With r²SCAN, we obtain for MgCd₃S₄ [I4̄2m, tetragonal] a cell volume of 394.4 Å³ and a number of formula units Z of 2.
With HSE06, we obtain for ScVO4 [Cmcm] a cell volume (24 atoms) of 313.2 Å³.